Crystal, Symmetry, Functional, Result
CdZnSe2, P3m1, r2SCAN+rVV10, mean Bader effective charge Q_B of Cd 0.80 e; mean Bader effective charge Q_B of Zn 0.85 e; mean Bader effective charge Q_B of Se -0.82 e
Mg2SiS4, I-42m, r2SCAN, mean Bader effective charge Q_B of Mg 1.68 e; mean Bader effective charge Q_B of Si 2.72 e; mean Bader effective charge Q_B of S -1.52 e
Li6BeO4, P63mc, r2SCAN, mean Bader effective charge Q_B of Li 0.88 e; mean Bader effective charge Q_B of Be 1.74 e; mean Bader effective charge Q_B of O -1.75 e
CuAu3ZnGa, P21/m, r2SCAN, mean Bader effective charge Q_B of Cu 0.14 e; mean Bader effective charge Q_B of Au -0.46 e; mean Bader effective charge Q_B of Zn 0.59 e; mean Bader effective charge Q_B of Ga 0.64 e